First-principles data

| Formula | Symmetry | Case | Method | Remark | Result |
|---|---|---|---|---|---|
| HfV2MoO6 | R3 | - | PET-OMat-S (machine-learned potential) | without LO-TO splitting | ω_max(Γ) 676 cm^-1 |
| NaSc2ZrO2N2 | R-3m | - | r²SCAN+rVV10 | - | density 4.72 g/cm3; formation energy with respect to competing phases 16 meV/atom; cohesive energy of the solid 6.51 eV atom⁻¹; DOS at EF 0.12 per eV per atom |
| Ti4In3 | P6/mmm | - | LDA | - | cell volume per atom 18 A^3/atom |
| PtCu4Au2 | I4/mmm | - | r2SCAN | - | cell volume per atom 15 A^3/atom |
| LiSrGe2 | Pnma | - | r2SCAN | - | bulk modulus B0 43 GPa |
| PtNi2Ga | P4/mmm | - | HSE06 | - | magnetization M 0.3 μB/atom |
| SrCaZnP2 | Cmc21 | (001) biaxial strain, ε = -1% | r2SCAN | - | strain energy 1.773 meV/atom; mean in-plane stress (negative in compression) -1.172 GPa |
| RbIrS2 | P-3m1 | - | MACE-MPA-0+D3(BJ) (machine-learned potential) | - | G_VRH 43.87 GPa; modulus of elasticity (Hill average) 111.1 GPa; c11 156.9 GPa; c12 55.38 GPa; c13 42.56 GPa; c33 125.1 GPa |
| In3GaN3Sb | P3m1 | - | rev-vdW-DF2 | - | cell volume per atom 19 A^3/atom |
| CaRhIn4 | Pmma | - | r2SCAN | - | unscreened Drude ħω_p 3.67 eV; minimum Drude plasma frequency over polarization directions 3.10 eV; lowest-energy plasmon 12.33 eV; localized surface plasmon resonance quality factor −ε1/ε2 at 633 nm 0.15; solar absorptance of an opaque sample 40 %; visible light transmittance of a 10 nm film 15 % |
| FeNi6Pt | P4/mmm | - | r2SCAN | metallic, and in good metals electrons carry most of the heat | Pugh ratio (K/G) 2.33; vl 5.60 km s⁻¹; transverse sound velocity 2.93 km s⁻¹; average sound velocity 3.28 km s⁻¹; Debye temperature TD 434 K; minimum phonon thermal conductivity 1.3 W/m-K |
| graphite (C) | P63/mmc | - | r²SCAN+rVV10 | - | vib. free energy (50 K) 174 meV/atom; vib. free energy (100 K) 174 meV/atom; vib. free energy (200 K) 172 meV/atom; vib. free energy (298 K) 168 meV/atom; vib. free energy (600 K) 137 meV/atom; vib. free energy (1000 K) 56 meV/atom |